First-principles data

* C4H8I4Sn (space group P-421c): LDA cell volume V 571.0 Å³, number of atoms in the cell 34
* In4As2PSb (space group P-42m): PET-MAD-S 1.6 (machine-learned potential) cell volume 233.9 Å³, number of formula units Z 1
* CsLiF2 (space group Fd-3m): PBE unit cell volume 600.3 Å³, number of formula units Z 8
* PdSi6 (space group C2/m): r²SCAN cell volume V 2701 Å³, number of formula units Z 20
* V4CuAsN2 (space group P-6m2): PBE unit-cell volume 92.72 Å³, number of atoms in the cell 8
* barium molybdenum sulfide (BaMoS4) (space group I41/a): r²SCAN cell volume (24 atoms) 687.4 Å³
* intermetallic LaRhNiGa2 (space group I-4m2): TM cell volume (10 atoms) 178.6 Å³
* rhodium germanide (Rh2Ge) (space group P-62m): PET-OMAD-S (machine-learned potential) unit cell volume (9 atoms) 126.6 Å³
* cesium tantalum niobium oxide (Cs3TaNb2O9) (space group Cmmm): SevenNet-0 (machine-learned potential) unit cell volume (30 atoms) 431.6 Å³
* VRhPd6 (space group P4/mmm): PBEsol volume of the unit cell (Z = 1) 113.8 Å³
* 2H-gold: PBE cell volume (2 atoms) 36.48 Å³, volume per atom 18.24 Å³
* intermetallic PtCu3 (space group Fmmm): HSE06 unit-cell volume (16 atoms) 205.5 Å³
* Ag3BiS3 (space group R3c): r²SCAN cell volume (hexagonal axes, 42 atoms) 956.8 Å³
* Sc12Ni6Sb (space group Im-3): r²SCAN cell volume V (38 atoms) 733.8 Å³, volume per atom 19.31 Å³
* Sr2BiSbO6 (space group R-3): r2SCAN+SOC cell volume V (hexagonal axes, Z = 3) 444.6 Å³
* cesium yttrium selenide (CsYSe2) (space group P-3m1): PET-OMat-S (machine-learned potential) unit cell volume 133.4 Å³, number of formula units Z 1